Calculated properties

According to r²SCAN, K3Ag3ZnF8 (No. 166) has an energy above the convex hull of 63 meV/atom, a cohesive energy of 3.45 eV per atom and a density of 4.29 g/cm3.
According to r²SCAN, UVSe3 (No. 62) has an energy above the convex hull of 0.0 meV/atom, a cohesive energy of 4.95 eV per atom, a density of 7.72 g/cm3 and a formation energy E_f calculated with spin–orbit coupling (SOC) of -1.396 eV per atom.
At the r2SCAN+rVV10 level, Tl3BiSb2Te6 (No. 12) shows an energy above the convex hull of 1 meV/atom, a cohesive energy of 2.80 eV per atom, a density of 7.51 g/cm3 and a formation energy E_f calculated with spin–orbit coupling (SOC) of -0.229 eV per atom.
According to r²SCAN, Mg6SiO8 (Fm-3m) has an energy above the convex hull of 45 meV/atom, a cohesive energy of 5.49 eV per atom and a density of 3.50 g/cm3.
According to r²SCAN, Ba2HgWO6 (C2/m) has an energy above the convex hull of 39 meV/atom, a cohesive energy of 5.36 eV per atom, a density of 8.31 g/cm3 and a formation energy E_f calculated with spin–orbit coupling (SOC) of -2.393 eV per atom.
At the r²SCAN level, GaCrTi3Se8 (No. 160) shows an energy above the convex hull of 1 meV/atom, a cohesive energy of 4.26 eV per atom and a density of 5.19 g/cm3.
At the r2SCAN+U level, LaNiF7 (P21/c) shows an energy above the convex hull of 0.0 meV/atom and a density of 4.32 g/cm3.
At the r2SCAN+rVV10 level, Cs2AlBS4 (No. 70) shows an energy above the convex hull of 48 meV/atom, a cohesive energy of 4.24 eV per atom and a density of 3.21 g/cm3.